r2SCAN+U gives Cs2MnF4 in I4/mmm a rms displacement along one axis at 298 K (Cs) of 0.125 Å, a rms displacement along one axis at 298 K (Mn) of 0.100 Å and a rms displacement along one axis at 298 K (F) of 0.133 Å.

r2SCAN+rVV10 gives Ba2HOAt in C2/m a rms displacement along one axis at 298 K (Ba) of 0.115 Å, a rms displacement along one axis at 298 K (O) of 0.121 Å, a rms displacement along one axis at 298 K (H) of 0.178 Å and a rms displacement along one axis at 298 K (At) of 0.143 Å.

DFT-r2SCAN gives OsSb2 in Pnnm a rms displacement along one axis at 298 K (Os) of 0.054 Å and a rms displacement along one axis at 298 K (Sb) of 0.061 Å.

DFT-r2SCAN predicts that MgNb2O6 in P21/c has a rms displacement along one axis at 298 K (Mg) of 0.083 Å, a rms displacement along one axis at 298 K (Nb) of 0.066 Å and a rms displacement along one axis at 298 K (O) of 0.078 Å.

DFT-r2SCAN gives BaLa2PtO5 in P4/mbm a rms displacement along one axis at 298 K (Ba) of 0.103 Å, a rms displacement along one axis at 298 K (La) of 0.071 Å, a rms displacement along one axis at 298 K (Pt) of 0.063 Å and a rms displacement along one axis at 298 K (O) of 0.100 Å.

DFT-r2SCAN gives Ni3Sn-type Ti3In a rms displacement along one axis at 298 K (Ti) of 0.078 Å and a rms displacement along one axis at 298 K (In) of 0.071 Å.

DFT-r2SCAN gives ScFe6Ge4 in R-3m a rms displacement along one axis at 298 K (Sc) of 0.077 Å, a rms displacement along one axis at 298 K (Fe) of 0.075 Å and a rms displacement along one axis at 298 K (Ge) of 0.075 Å.

r2SCAN+rVV10 predicts that LaAgSnSe3 in P21/m has a rms displacement along one axis at 298 K (Ag) of 0.148 Å, a rms displacement along one axis at 298 K (La) of 0.097 Å, a rms displacement along one axis at 298 K (Sn) of 0.128 Å and a rms displacement along one axis at 298 K (Se) of 0.108 Å.

DFT-r2SCAN predicts that La2Ti4O11 in C2/c has a rms displacement along one axis at 298 K (La) of 0.075 Å, a rms displacement along one axis at 298 K (Ti) of 0.071 Å and a rms displacement along one axis at 298 K (O) of 0.085 Å.

DFT-r2SCAN gives Ca2YW2O8(AsO4) in I41/a a rms displacement along one axis at 298 K (Ca) of 0.086 Å, a rms displacement along one axis at 298 K (Y) of 0.069 Å, a rms displacement along one axis at 298 K (W) of 0.072 Å, a rms displacement along one axis at 298 K (As) of 0.068 Å and a rms displacement along one axis at 298 K (O) of 0.090 Å.

DFT-r2SCAN gives Zr2Cu2In in P42/mnm a rms displacement along one axis at 298 K (Zr) of 0.073 Å, a rms displacement along one axis at 298 K (Cu) of 0.080 Å and a rms displacement along one axis at 298 K (In) of 0.081 Å.

r2SCAN+rVV10 gives MnSnSe4 in P2/m a rms displacement along one axis at 298 K (Mn) of 0.104 Å, a rms displacement along one axis at 298 K (Sn) of 0.115 Å and a rms displacement along one axis at 298 K (Se) of 0.112 Å.

DFT-r2SCAN gives RbMg(CO3)F in P-62m a rms displacement along one axis at 298 K (Rb) of 0.120 Å, a rms displacement along one axis at 298 K (Mg) of 0.086 Å, a rms displacement along one axis at 298 K (C) of 0.090 Å, a rms displacement along one axis at 298 K (O) of 0.156 Å and a rms displacement along one axis at 298 K (F) of 0.131 Å.

r2SCAN+U predicts that LiMnO2 in Pmmn has a rms displacement along one axis at 298 K (Li) of 0.138 Å, a rms displacement along one axis at 298 K (Mn) of 0.065 Å and a rms displacement along one axis at 298 K (O) of 0.081 Å.

r2SCAN+U gives CuCo2(AsO4)2 in P-1 a rms displacement along one axis at 298 K (Cu) of 0.086 Å, a rms displacement along one axis at 298 K (Co) of 0.087 Å, a rms displacement along one axis at 298 K (As) of 0.075 Å and a rms displacement along one axis at 298 K (O) of 0.097 Å.

DFT-r2SCAN predicts that Zn3As2O6 in Pbam has a rms displacement along one axis at 298 K (Zn) of 0.108 Å, a rms displacement along one axis at 298 K (As) of 0.103 Å and a rms displacement along one axis at 298 K (O) of 0.126 Å.